Ba₂SrBi₂ (space group P3̄m1)
functional: LDA
cell volume V: 208.5 Å³
number of atoms in the cell: 5
volume per atom: 41.70 Å³

Ta₃In (space group P6₃/mmc)
functional: rSCAN
conventional cell volume (Z = 2): 150.9 Å³

LiCu₃TiS₄ (space group P4̄3m)
functional: HSE06
cell volume V (Z = 1): 168.1 Å³

Al₂Si₂O₇ (space group P2₁/c)
functional: r2SCAN0
unit cell volume (Z = 4): 405.2 Å³

MgBeCdSe₃ (space group Cc)
functional: PBEsol
unit cell volume (Z = 4): 555.1 Å³

Li₄CrCl₆F (space group R3m)
functional: r2SCAN+U
unit cell volume (hexagonal axes): 733.3 Å³
number of formula units Z: 3
volume per atom: 20.37 Å³

Ba₂Rh₂Zn (space group Immm)
functional: r2SCAN
cell volume (10 atoms): 246.7 Å³
volume per atom: 24.67 Å³

BAl₃P₂As₂ (space group Cmm2)
functional: vdW-DF-cx
cell volume V: 314.4 Å³
number of atoms in the cell: 16